Calculated properties

We ran r2SCAN+U on Fr2O7RaU2 [I4/mmm, No. 139] and found that its CBM effective mass is 4.10 m_0.